First-principles data

LiFeBr3 [Ama2] by r2SCAN+U+rVV10 -> magnetic moment 0.00 μB/atom
BaAgSF [P4/nmm] by BSE on r2SCAN -> linear dichroism of the S K edge 0.29 Mb, depth of the S K edge's first peak under the conduction band by the Bethe-Salpeter equation 0.1 eV